Computed values

[r2SCAN+rVV10 and r2SCAN] ordered ZnTe₀.₈Se₀.₂ (space group P3m1) (remark: signs depend on the cell's orientation): piezoelectric stress coefficient (e15) = -0.01 C/m², piezoelectric stress coefficient (e22) = -0.06 C/m², piezoelectric stress coefficient (e31) = 0.00 C/m², piezoelectric stress coefficient (e33) = -0.04 C/m²
[r²SCAN] intermetallic Pt₇Ga₂Sn (space group I4/mmm): calculated band gap = 0.00 eV